crystal	symmetry	method	maximum Pockels coefficient r_max [pm/V]	maximum n³r [pm/V]	largest n³r divided by the dielectric constant along the field [pm/V]
WMoSeS3	P3m1, No. 156	r2SCAN and r2SCAN+rVV10	0.19	4.79	0.50